We ran r²SCAN on Co6MnSc5 in #71 and found that its nearest-neighbour Sc–Co distance is 2.58 Å and its nearest-neighbour Mn–Co distance is 2.60 Å. When C6H18Cl2O6P2Pd in #9 is calculated with HSE06, the calculated electronic band gap is 4.55 eV.